{"formula": "non-crystalline 69.1In₂O₃–14.1SnO₂–16.7ZnO (mol%)", "xc": "r2SCAN+rVV10", "remark": "a learned potential made the glass; this method failed its lab check; its conductivities tend to be low", "harmonic (Allen-Feldman) thermal conductivity at 100 K [W/mK]": 0.453, "harmonic (Allen-Feldman) thermal conductivity at 150 K [W/mK]": 0.595, "harmonic (Allen-Feldman) thermal conductivity at 200 K [W/mK]": 0.693, "harmonic (Allen-Feldman) thermal conductivity at 250 K [W/mK]": 0.759, "harmonic (Allen-Feldman) thermal conductivity at 400 K [W/mK]": 0.858, "harmonic (Allen-Feldman) thermal conductivity at 500 K [W/mK]": 0.887}